Calculated properties

Within DFT-HSE06, Ti2WAl [P4/mmm] is found to have a lowest optical phonon frequency at Γ (imaginary shown as negative) of 188.3 cm⁻¹.
Within DFT-PBEsol, monoclinic RbBe2F5 [C2, monoclinic] ([010], [100] shear strain component = +1.5%) is found to have a lowest optical phonon frequency at Γ (imaginary shown as negative) of 47.16 cm⁻¹, an average electronic part of the relative permittivity of 1.883 and a mean long-wavelength refractive index of 1.372. In experiments on unstrained RbBe2F5 (phase not stated), the refractive index is 1.332 (mean index).
Within DFT (LDA), As2Te5 [Fdd2] is found to have a lowest optical phonon frequency at Γ (imaginary shown as negative) of -31.47 cm⁻¹.
Within DFT-HSE06, tetragonal Fe4TiSi3 [P4/mmm, tetragonal] is found to have a lowest optical phonon frequency at Γ (imaginary shown as negative) of 221.3 cm⁻¹.
tetragonal CsRbH2 [P4/mmm, tetragonal] (-2.4% (110) biaxial strain) was studied in DFT-PBEsol, where its lowest optical phonon frequency at Γ (imaginary shown as negative) equals 24.96 cm⁻¹, its average electronic part of the relative permittivity equals 3.789 and its mean long-wavelength refractive index equals 1.946.
Within DFT-PBEsol, tetragonal Zn8PdPt [P4/m, tetragonal] is found to have a lowest optical phonon frequency at Γ (imaginary shown as negative) of 88.84 cm⁻¹.
Within DFT-r2SCAN, cubic SrPdTe [F-43m, cubic] is found to have a lowest optical phonon frequency at Γ (imaginary shown as negative) of 66.84 cm⁻¹.
tetragonal Rb4SSe [P4/mmm, tetragonal] was studied in DFT-PBEsol, where its lowest optical phonon frequency at Γ (imaginary shown as negative) equals 48.07 cm⁻¹, its average electronic part of the relative permittivity equals 3.345 and its mean long-wavelength refractive index equals 1.829.
orthorhombic Ti4N [Cmmm, orthorhombic] was studied in DFT-PBEsol, where its lowest optical phonon frequency at Γ (imaginary shown as negative) equals 64.51 cm⁻¹.
Within DFT-r2SCAN, tetragonal Mg3SnS4 [P4/mmm, tetragonal] ([100], [001] shear strain component = +5.4%) is found to have a lowest optical phonon frequency at Γ (imaginary shown as negative) of 58.33 cm⁻¹.
Within PET-OMat-S (machine-learned potential), hexagonal Ti3ZnN [P63/mmc, hexagonal] is found to have a lowest optical phonon frequency at Γ (imaginary shown as negative) of 101.2 cm⁻¹.
Within DFT-PBEsol, Ba3Ga2WO9 [P-3m1] is found to have a lowest optical phonon frequency at Γ (imaginary shown as negative) of 91.94 cm⁻¹, an average electronic part of the relative permittivity of 5.125, a direction-averaged lattice contribution to the thermal conductivity at 300 K of 3.745 W/m·K, a phonon thermal conductivity perpendicular to the c-axis at 300 K of 3.575 W/m·K, a lattice thermal conductivity in the c direction at 300 K of 4.083 W/m·K and a lattice thermal conductivity (κ_xx + κ_yy + κ_zz)/3 at 300 K with one isotope per element of 3.753 W/m·K.
monoclinic Rb2TlInBr4 [P2/m, monoclinic] (fixed K2TlInBr4 cell) was studied in DFT-PBEsol, where its lowest optical phonon frequency at Γ (imaginary shown as negative) equals 14.08 cm⁻¹, its average electronic part of the relative permittivity equals 3.833 and its mean long-wavelength refractive index equals 1.958.
Within DFT-PBEsol, AuInTe2 [R3m] is found to have a lowest optical phonon frequency at Γ (imaginary shown as negative) of 23.78 cm⁻¹.
orthorhombic MgHg4STe4 [Imm2, orthorhombic] (under uniaxial strain of -3% in the [001] direction) was studied in DFT-PBEsol, where its lowest optical phonon frequency at Γ (imaginary shown as negative) equals 13.51 cm⁻¹.
orthorhombic Ti2BN [Cmcm, orthorhombic] ([100], [010] shear strain component = +2.25%) was studied in DFT-r2SCAN, where its lowest optical phonon frequency at Γ (imaginary shown as negative) equals 181.4 cm⁻¹.
Within DFT-PBEsol, rhombohedral indium(III) oxide (+1.5% (11-20) biaxial strain) is found to have a lowest optical phonon frequency at Γ (imaginary shown as negative) of 118.6 cm⁻¹.
trigonal CuGe2SSe2 [P3m1, trigonal] was studied in PET-MAD-S 1.6 (machine-learned potential), where its lowest optical phonon frequency at Γ (imaginary shown as negative) equals -98.32 cm⁻¹.
AlB2-type zirconium diboride (+0.5% (10-10) biaxial strain) was studied in DFT-PBEsol, where its lowest optical phonon frequency at Γ (imaginary shown as negative) equals 452.4 cm⁻¹.
hexagonal CsY2TlS4 [P-6m2, hexagonal] (fixed CsY2TlSe4 cell) was studied in DFT-HSE06, where its lowest optical phonon frequency at Γ (imaginary shown as negative) equals 22.62 cm⁻¹.
Within DFT-r2SCAN, cubic CoPt3 [Pm-3m, cubic] ([110], [001] shear strain component = +1.2%) is found to have a lowest optical phonon frequency at Γ (imaginary shown as negative) of 112.5 cm⁻¹.
Ba3Mg3AsN2H3 [R3] was studied in DFT-PBEsol, where its lowest optical phonon frequency at Γ (imaginary shown as negative) equals 51.98 cm⁻¹.
Within PET-OMAD-S (machine-learned potential), orthorhombic Y2Si3 [Fdd2, orthorhombic] is found to have a lowest optical phonon frequency at Γ (imaginary shown as negative) of 77.41 cm⁻¹.
trigonal AsSeCl [P3m1, trigonal] (P = 4 GPa) was studied in DFT (LDA), where its lowest optical phonon frequency at Γ (imaginary shown as negative) equals 135.4 cm⁻¹.